Computed values

Crystal	Symmetry	Case	Method	Remark	Result	lab value
GaSb incorporating 14% AlSb and 10^19.8 zinc atoms per cm³, grown at 700 °C with anion share 0.9 under a hydrogen pressure of 10^−1 bar and subsequently heat-treated at 400 °C	-	-	HSE (33% exact exchange) defect energies in mass action	in holes, at the solubility limit	log10 of the doping limit per cm³ 20.47	-
orthorhombic potassium disilicate	Aea2, orthorhombic	gap: G0W0	the Bethe-Salpeter equation (on r2SCAN's bands)	-	binding energy of the lowest singlet exciton by the Bethe-Salpeter equation 1.129 eV; height of the first bright exciton above the lowest singlet 0.000 meV; separation of the lowest singlet from the first that isn't dark 0.000 meV; total oscillator strength of the first bright exciton 0.36 per nm³; best-polarised oscillator strength of the first bright exciton 1.1 per nm³; height of the lowest singlet exciton above the lowest triplet 118.5 meV	-
tetragonal calcium chromium antimonide CaCrSb	P4/nmm, tetragonal	double counting: following, kelvin: 600	PBEsol+DMFT at 600 K, paramagnetic	-	paramagnet's gap by DMFT 0.3 eV; paramagnet's largest lasting local moment along one axis by DMFT 4.6 μB; largest instantaneous local moment along one axis by DMFT 4.61 μB	-
monoclinic ScCa2AsO6	P21/c, monoclinic	-	r²SCAN	-	formation energy -2.88 eV per atom	-
cubic intermetallic ThAg2Cd	Fm-3m, cubic	-	r²SCAN	-	density 10.32 g/cm³; energy above competing phases 7 meV/atom; cohesive energy 3.34 eV/atom; states at Fermi level 0.43 per eV per atom	-
tetragonal ordered Ga0.5Al0.5P	P-4m2, tetragonal	-	GGA-PBEsol	-	lowest optical phonon at the zone centre (negative if imaginary) 117.7 cm⁻¹; mean electronic relative permittivity 9.498; long-wavelength refractive index (mean over directions) 3.082	-
cubic InB3N4	P-43m, cubic	-	GGA-PBEsol	-	electron effective mass 0.93 electron masses	-
cubic rubidium fluosilicate	Fm-3m, cubic	-	r²SCAN	-	density 3.51 g/cm³; energy above competing phases -85 meV/atom; cohesive energy 4.69 eV/atom	density = 3.332 g/cm³